[r²SCAN+rVV10] amorphous Ge26Se43Te31 (remark: a learned potential made the glass): vibrational contribution to the entropy at 300 K = 5.21 k_B per atom, vibrational zero-point energy = 25.1 meV atom⁻¹
[r²SCAN+rVV10] a-Ge0.23Sb0.06Se0.47S0.24 (remark: a learned potential made the glass): vibrational contribution to the entropy at 300 K = 4.56 k_B per atom, vibrational zero-point energy = 32.2 meV atom⁻¹
[r²SCAN+rVV10] amorphous Sn39Zn39Ga22 oxide (remark: a learned potential made the glass): vibrational contribution to the entropy at 300 K = 2.50 k_B per atom, vibrational zero-point energy = 65.6 meV atom⁻¹
[r²SCAN+rVV10] a-Ge0.12Sb0.22Se0.13S0.53 (remark: a learned potential made the glass): vibrational contribution to the entropy at 300 K = 4.31 k_B per atom, vibrational zero-point energy = 34.8 meV atom⁻¹
[r²SCAN+rVV10] a-Ge0.37Te0.63 (remark: a learned potential made the glass): vibrational contribution to the entropy at 300 K = 5.63 k_B per atom, vibrational zero-point energy = 20.3 meV atom⁻¹
[r²SCAN+rVV10] a-Si0.55Ca0.2Zr0.17B0.08O1.76 (remark: a learned potential made the glass): vibrational contribution to the entropy at 300 K = 1.95 k_B per atom, vibrational zero-point energy = 92.4 meV atom⁻¹
[r²SCAN+rVV10] a-B–C–N (60 at.% B, 10 at.% C and 30 at.% N, density 2.279 g/cm³) (remark: a learned potential made the glass): vibrational contribution to the entropy at 300 K = 0.871 k_B per atom, vibrational zero-point energy = 138 meV atom⁻¹
[r²SCAN+rVV10] a-Si-H (5 at.% H, balance Si, density 2.243 g/cm³) (remark: a learned potential made the glass): vibrational contribution to the entropy at 300 K = 2.43 k_B per atom, vibrational zero-point energy = 64.9 meV atom⁻¹
[r²SCAN+rVV10] a-Ge0.06Se0.94 (remark: a learned potential made the glass): vibrational contribution to the entropy at 300 K = 5.33 k_B per atom, vibrational zero-point energy = 24.8 meV atom⁻¹
[r2SCAN meta-GGA] amorphous Ni67W17Zr16 (remark: a learned potential made the glass; some cells are partly ordered): vibrational contribution to the entropy at 300 K = 3.97 k_B per atom, vibrational zero-point energy = 32.3 meV atom⁻¹
[r²SCAN+rVV10] amorphous Si35N33H21C11 at 2.658 g/cm³ (remark: a learned potential made the glass): vibrational contribution to the entropy at 300 K = 1.080 k_B per atom, vibrational zero-point energy = 144 meV atom⁻¹
[r²SCAN+rVV10] amorphous hafnium aluminum oxynitride (Al/(Hf+Al) = 0.05, N/(N+O) = 0.5) (remark: a learned potential made the glass): vibrational contribution to the entropy at 300 K = 2.48 k_B per atom, vibrational zero-point energy = 68.6 meV atom⁻¹